Computed values

Hg3In4 [I-43d]; a learned potential, quasi-harmonic to first order, at constant pressure, on a structure that the potential relaxed and DFT didn't; heat capacity at constant pressure at 300 K by a learned potential 183.4 J/(mol K)
ScBe [#221]; PBEsol, harmonic, at constant volume; harmonic heat capacity at 298 K by PBEsol 42.6 J/(mol K)
rock salt lead monotelluride (PbTe); DFT-PBEsol; mean linear thermal expansion coefficient at 300 K 18.35 10⁻⁶/K; mean Grüneisen parameter at 300 K 2.017; heat capacity at constant pressure at 300 K 51.00 J/(mol K); entropy at 298.15 K 108.40 J/(mol K); vs measured: linear thermal expansion coefficient = 20.4 10⁻⁶/K (303 K), Grüneisen parameter = 2.03 (rocksalt, X-ray diffraction), heat capacity = 50.5 J/(mol K) (298 K), standard entropy = 27.6 cal/(mol K) (single crystal, 298 K)
B2 HfRu [#221]; DFT-PBEsol; mean linear thermal expansion coefficient at 300 K 6.202 10⁻⁶/K; mean Grüneisen parameter at 300 K 1.668; heat capacity at constant pressure at 300 K 48.24 J/(mol K); entropy at 298.15 K 67.72 J/(mol K)
fergusonite yttrium orthoniobate (YNbO4); DFT-PBEsol; lowest optical phonon at the zone centre (negative if imaginary) 135.1 cm⁻¹; mean linear thermal expansion coefficient at 300 K 8.094 10⁻⁶/K; mean Grüneisen parameter at 300 K 1.423; heat capacity at constant pressure at 300 K 115.14 J/(mol K); entropy at 298.15 K 111.30 J/(mol K)
Ba2SeCl2 [#164]; PET-MAD, harmonic (on a structure that the potential relaxed and DFT didn't); ratio of the lowest phonon gap's upper edge to its lower (1 if there is no gap) by a learned potential 1; zero-point energy by a learned potential 20.7 meV per atom; vibrational entropy at 298 K by a learned potential 217.0 J/(mol K); harmonic heat capacity at 298 K by a learned potential 121.5 J/(mol K)
HfTaCN [P4/mmm]; DFT-PBEsol; lowest optical phonon at the zone centre (negative if imaginary) 147.0 cm⁻¹; mean linear thermal expansion coefficient at 300 K 5.763 10⁻⁶/K; thermal expansion coefficient across the c axis at 300 K 5.438 10⁻⁶/K; thermal expansion coefficient along the c axis at 300 K 6.413 10⁻⁶/K; mean Grüneisen parameter at 300 K 1.905; heat capacity at constant pressure at 300 K 77.60 J/(mol K)
Ga3Al2SiSb4 [#5]; r²SCAN, quasi-harmonic to first order, at constant pressure, with the electrons' part, if any; heat capacity at constant pressure at 300 K by r2SCAN 235 J/(mol K)